| Formula | Space group | System | Method | Result | measured |
|---|---|---|---|---|---|
| (11$\bar{2}$0) Mg$_{2}$CdZnTe$_{4}$ surface | R3m | 4.5 Å film | hybrid DFT (HSE06) | calculated E$_{g}$ (direct) 3.286 eV | - |
| Ga$_{6}$PAs$_{5}$ | C2 | +2% uniaxial strain along [100] | hybrid DFT (HSE06) | calculated E$_{g}$ (direct) 1.353 eV; orientationally averaged effective hole mass (harmonic average) 0.147 m₀; E$_{strain}$ 3.046 meV/atom; tension-positive uniaxial stress 2.176 GPa | - |
| calcia (CaO) | P6$_{3}$/mmc | - | hybrid DFT (HSE06) | calculated E$_{g}$ (direct) 5.133 eV; median energy of optical excitations 10.39 eV | CaO (phase not stated): smallest direct gap 6.88 eV (2 K, at X) |
| SrGaH5 | P21 | on the lattice of BaGaH5 | hybrid DFT (HSE06) | calculated E$_{g}$ (direct) 4.402 eV | - |